DFT results

Ca1 Cs2 F4 in I4/mmm, no. 139 by r2SCAN meta-GGA => formation energy from the elements -3.5 eV atom⁻¹
Fe3 Ga2 Ge1 in P6/mmm, no. 191 by r2SCAN meta-GGA => formation energy from the elements -0.1 eV atom⁻¹
Ba3 N1 Sn1 in P6_3/mmc, no. 194 by r2SCAN meta-GGA => formation energy from the elements -0.7 eV atom⁻¹
Al3 Ce2 Sn3 in Pmmm, no. 47 by r2SCAN meta-GGA => formation energy from the elements -0.4 eV atom⁻¹
Cu3S2 in P-421m by DFT (PBEsol) => formation energy from the elements -0.2 eV atom⁻¹
C2 Si1 Zr1 in P6_3mc, no. 186 by r2SCAN meta-GGA => formation energy from the elements -0.1 eV atom⁻¹
Pb2 Pd3 Te2 in Pmmn, no. 59 by r2SCAN+rVV10 => formation energy from the elements -0.4 eV atom⁻¹
HfIr3Co3As4 in Amm2 by DFT (PBE) => formation energy from the elements -0.3 eV atom⁻¹
In2 Li1 Ru1 in Fm-3m, no. 225 by DFT (PBEsol) => formation energy from the elements -0.2 eV atom⁻¹
Ba1 Li2 O4 Pb1 in I-42m, no. 121 by r2SCAN meta-GGA => formation energy from the elements -1.9 eV atom⁻¹
Ba2ZrTiO6 in P4mm by r2SCAN meta-GGA => formation energy from the elements -3.5 eV atom⁻¹
LaPdSb in P63mc by r2SCAN+rVV10 => formation energy from the elements -1.3 eV atom⁻¹